Calculated properties

Compound, Symmetry, System, Functional, Remark, Result
monoclinic gallium(III) oxide, -, tin–sulfur complex (Sn_{Ga}–S_{O}), PBE0, -, (3+/1+) defect level above the top of the valence band 1.53 eV
ordered Hf0.5Zr0.5O2, #7, "tantalum–aluminum complex (Ta_{Hf}–Al_{Zr}), chemically ordered alloy", HSE06, some electrons of Al_Zr–Ta_Hf(-3) may be the host's own; some electrons of Al_Zr–Ta_Hf(-4) may be the host's own, (3-/4-) defect level above the top of the valence band 5.24 eV; (3-/4-) defect level below the bottom of the conduction band 0.35 eV
quartz-type germania, -, hydrogen–nitrogen complex (H_{i}–N_{O}), r2SCAN, -, (2+/1+) defect level above the top of the valence band -0.92 eV; (1+/0) defect level above the top of the valence band 0.62 eV
spodumene (LiAlSi2O6), -, "nitrogen replacing oxygen, 8f (0.11, 0.42, 0.14)", DD-RSH-CAM, -, (0/1-) defect level above the top of the valence band 4.54 eV; (0/1-) defect level below the bottom of the conduction band 5.43 eV
theta-aluminum oxide, -, aluminum-site vacancy, HSE06, v_Al(+2) can rearrange into a lower defect; the host may rearrange around v_Al(+2); the host may rearrange around v_Al(+1), (2+/1+) defect level above the top of the valence band 0.08 eV; (2+/1+) defect level below the bottom of the conduction band 6.49 eV
Zn2Si2As3P, C2, P vacancy, r2SCAN with HSE06 band edges, further charges may be stable, (1+/1-) defect level above the top of the valence band 0.78 eV; (1+/1-) defect level below the bottom of the conduction band 1.01 eV; (1-/2-) defect level above the top of the valence band 1.45 eV; (1-/2-) defect level below the bottom of the conduction band 0.34 eV
Ba2ZnSi2O7, #15, manganese replacing zinc, r2SCAN with HSE06 band edges, further charges may be stable, (2+/1+) defect level above the top of the valence band 0.77 eV; (2+/1+) defect level below the bottom of the conduction band 5.14 eV; (1+/0) defect level above the top of the valence band 2.23 eV; (1+/0) defect level below the bottom of the conduction band 3.68 eV
Zn2As2O7, C2/c, "Li on Zn's site, site 8f at 0.18 0.31 0.71", DD-RSH-CAM, further charges may be stable, (0/1-) defect level above the top of the valence band 2.46 eV; (0/1-) defect level below the bottom of the conduction band 3.95 eV
BaLa2PdO5, #127, potassium replacing barium, HSE06, further charges may be stable, (0/1-) defect level above the top of the valence band 0.41 eV; (0/1-) defect level below the bottom of the conduction band 3.87 eV
ordered Ga0.75Al0.25P, #215, aluminum-site vacancy, HSE06, -, (3+/1+) defect level above the top of the valence band 0.59 eV; (3+/1+) defect level below the bottom of the conduction band 1.70 eV; (1+/2-) defect level above the top of the valence band 1.16 eV; (1+/2-) defect level below the bottom of the conduction band 1.13 eV; (2-/3-) defect level above the top of the valence band 1.36 eV; (2-/3-) defect level below the bottom of the conduction band 0.93 eV
zinc-blende BeS, F-43m, interstitial Li, r2SCAN with HSE06 band edges, -, (1+/0) defect level above the top of the valence band 3.99 eV; (1+/0) defect level below the bottom of the conduction band 0.10 eV
CuAu-type In0.5Ga0.5As, -, arsenic on the gallium site, r2SCAN+rVV10 with HSE06 band edges, -, (2+/1+) defect level above the top of the valence band 0.10 eV; (2+/1+) defect level below the bottom of the conduction band 0.60 eV; (1+/0) defect level above the top of the valence band 0.46 eV; (1+/0) defect level below the bottom of the conduction band 0.24 eV
AgCuHgSiSe4, #82, copper-site vacancy, r2SCAN with HSE06 band edges, -, (0/1-) defect level above the top of the valence band 0.04 eV; (0/1-) defect level below the bottom of the conduction band 0.81 eV
Li4TaNb3O12, #146, "oxygen-site vacancy, 9b position, fractional coordinates 0.01, 0.38, 0.47", r2SCAN with HSE06 band edges, further charges may be stable, (2+/1+) defect level above the top of the valence band 4.08 eV; (1+/0) defect level above the top of the valence band 4.32 eV
spinel Sn3N4, Fd-3m, "Fe on Sn's site, site 16d at 0.5 0.5 0.5", HSE06, further charges may be stable, (1+/0) defect level above the top of the valence band 0.47 eV; (1+/0) defect level below the bottom of the conduction band 1.17 eV; (0/1-) defect level above the top of the valence band 1.01 eV; (0/1-) defect level below the bottom of the conduction band 0.62 eV
DyBi2O4I, #123, iodine-site vacancy, HSE06, 4f levels left out, (1+/0) defect level above the top of the valence band 2.17 eV; (1+/0) defect level below the bottom of the conduction band 0.00 eV